| compound | symmetry | theory | remark | result |
|---|---|---|---|---|
| Cs2PbSi | No. 73 | HSE06 | - | total magnetic moment 0.00 μB/formula unit |
| CoIrPtTi | No. 93 | PBEsol | another spin order may be lower | magnetic moment per formula unit 1.51 μB |
| Cr2Ni7O10 | No. 12 | r2SCAN+U | - | net magnetic moment 0.00 μB/formula unit |
| Br6VZr | No. 162 | vdW-DF2 | - | total magnetic moment 0.00 μB per formula unit |